Simulation summary

## LuAl2B6 (Pmma)
PBE results
total spin moment per formula unit: 0.00 μB